glassy B40Mo34W16Ti10 was studied in DFT (r2SCAN) (remark: a learned potential made the glass), where its vibrational entropy at 300 K equals 2.68 k_B per atom and its zero point energy EZP equals 61.1 meV per atom.
Ge20Te50Se25S5 glass was studied in r2SCAN+rVV10 (remark: a learned potential made the glass), where its vibrational entropy at 300 K equals 5.40 k_B per atom and its zero point energy EZP equals 23.5 meV per atom.
Within r2SCAN+rVV10, 67.4HfO2–13.4La2O3–16.3SiO2–2.9Al2O3 glass (mol%) (remark: a learned potential made the glass) is found to have a vibrational entropy at 300 K of 2.48 k_B per atom and a zero point energy EZP of 70.0 meV per atom.
amorphous Si53Ca47 oxynitride with 16% N was studied in r2SCAN+rVV10 (remark: a learned potential made the glass), where its vibrational entropy at 300 K equals 1.98 k_B per atom and its zero point energy EZP equals 86.7 meV per atom.
65TiO2-35ZrO2 glass (mol%) was studied in r2SCAN+rVV10 (remark: a learned potential made the glass), where its vibrational entropy at 300 K equals 2.12 k_B per atom and its zero point energy EZP equals 72.6 meV per atom.
glassy Fe55B25Al20 was studied in DFT (r2SCAN) (remark: a learned potential made the glass), where its vibrational entropy at 300 K equals 2.69 k_B per atom and its zero point energy EZP equals 55.2 meV per atom.
88TiO2-12SiO2 glass (mol%) was studied in r2SCAN+rVV10 (remark: a learned potential made the glass), where its vibrational entropy at 300 K equals 2.00 k_B per atom and its zero point energy EZP equals 78.5 meV per atom.
Within r2SCAN+rVV10, As16Se78Te6 glass (remark: a learned potential made the glass) is found to have a vibrational entropy at 300 K of 5.34 k_B per atom and a zero point energy EZP of 24.2 meV per atom.